film of tetragonal AlInAs2 (112) [zincblende (110)] on cubic BAs (110) | r2SCAN+rVV10 | separation work: 1.06 J/m2 | smallest cross-interface atomic separation: 2.07 Å | interfacial dipole: -0.36 eV
Ca4InSn2 (R-3m) | r2SCAN (remark: metallic, and in good metals electrons carry most of the heat) | B/G: 1.59 | longitudinal wave velocity: 4.04 km/s | speed of sound (transverse waves): 2.36 km/s | mean sound velocity vm: 2.62 km/s | ΘD: 248 K | minimum lattice thermal conductivity: 0.49 W m⁻¹ K⁻¹
Cu3O2F2 (P2_1/c) | r2SCAN (remark: doubtful: two programs disagree under PBEsol) | net magnetic moment μ: 0.43 μ_B/atom
Co2TeO3 (C2/c), at 300 K | r2SCAN+U | third- to second-order force ratio F3/F2 in percent at classical thermal displacements: 19 | four-phonon percentage of the total scattering rate of heat-carrying phonons: 8 | percentage of lattice thermal conductivity from wave-like tunnelling: 5
barium tellurite (BaTeO3) (Pnma) | r2SCAN shifted to the HSE06 gap | direct absorption edge (α = 1 μm⁻¹): 4.62 eV | computed absorption onset energy minus bandgap: 0.21 eV | direct absorption edge (α = 10 μm⁻¹): 4.93 eV | α_direct at λ = 589 nm: 0.00 per μm | ideal solar cell efficiency for a 0.5 μm thick absorber with direct absorption only: 0.0 %
Cs6Au2I3Br (C2/m) | r2SCAN+rVV10 | V/N: 51.1 Å^3/atom
Sc6RhSb2 (P-62m) | r2SCAN | heat of formation: -0.83 eV atom⁻¹
Fr2IBr (R-3m) | r2SCAN+rVV10 | V/N: 54.6 Å^3/atom
zinc antimonate (ZnSb2O6) (C2/m), at a pressure of 5 GPa | HSE06 | electron band mass: 0.27 m₀
BaMnSb2 (I4/mmm) | r2SCAN+rVV10 | absolute value of the spin moment μS at the Mn site (SOC included): 4.16 μB
Ag4SeF3 (I4/mmm) | r2SCAN (remark: metallic, and in good metals electrons carry most of the heat) | B/G: 10.6 | longitudinal wave velocity: 3.51 km/s | speed of sound (transverse waves): 1.01 km/s | mean sound velocity vm: 1.16 km/s | ΘD: 136 K | minimum lattice thermal conductivity: 0.48 W m⁻¹ K⁻¹
wurtzite beryllium selenide, strained +3% in shear between [1-100] and [11-20] | PET-OMat-S (machine-learned potential) | isotropic average of the lattice thermal conductivity tensor at 300 K: 80.14 W m⁻¹ K⁻¹ | lattice contribution to the thermal conductivity normal to the c axis at 300 K: 81.23 W m⁻¹ K⁻¹ | lattice thermal conductivity κL along c at 300 K: 77.96 W m⁻¹ K⁻¹ | isotopically pure lattice thermal conductivity κ_pure at 300 K, averaged over x, y and z: 182.4 W m⁻¹ K⁻¹